Computed values

| Formula | Space group | Theory | Result |
|---|---|---|---|
| Co5PtS8 | F-43m | r2SCAN | one-dimensional rms displacement of Co atoms at 298 K 0.073 Å; one-dimensional rms displacement of Pt atoms at 298 K 0.077 Å; one-dimensional rms displacement of S atoms at 298 K 0.076 Å |
| PNSe | P3_2 | r2SCAN | static ε_r 11.0 |
| C24H30Ho2O18P6 | P-1 | r2SCAN+rVV10 | stiffness coefficient c11 29.5 GPa; stiffness coefficient c12 13.1 GPa; stiffness coefficient c13 9.1 GPa; stiffness coefficient c22 31.3 GPa; stiffness coefficient c23 13.8 GPa; stiffness coefficient c33 48.9 GPa |
| Ta3W2Cu | P4/mmm | PBEsol | DOS within ~0.4 eV of E_F 0.817 states/eV per atom |